First-principles data

Compound, Space group, Method, Result
orthorhombic Ru2BaP2, Fmmm, r²SCAN, unit cell volume (Z = 4) 398.7 Å³
ScMo5, C2/m, r²SCAN, unit cell volume 194.9 Å³; number of formula units Z 2
monoclinic Ti7HfPb16O32, Cm, r²SCANh, cell volume V 2017 Å³; number of atoms in the cell 112; volume per atom 18.01 Å³
GaAl6Sb7, I-4m2, GGA-PBE, unit cell volume 851.1 Å³; number of formula units Z 2
trigonal Al3InN4, P3m1, PET-MAD-S 1.6 (machine-learned potential), volume of the unit cell 93.15 Å³; number of formula units Z 1; volume per atom 11.64 Å³
cubic InAg2Mg, Fm-3m, vdW-DF-C09, volume of the unit cell (16 atoms) 296.5 Å³
orthorhombic Ga4NiCs3, Pmmn, GGA-PBE, conventional cell volume (16 atoms) 621.0 Å³; volume per atom 38.81 Å³
orthorhombic bismuth pyrotitanate, Ima2, r²SCAN+U, cell volume 572.9 Å³; number of atoms in the cell 44